When tetragonal Al3As2Sb (I-4m2) is calculated with PBE, the cell volume V is 307.6 Å³ and the number of formula units Z is 2. We ran sX-LDA on PdSnSb (F-43m) and found that its cell volume V (Z = 4) is 268.5 Å³ and its volume per atom is 22.37 Å³.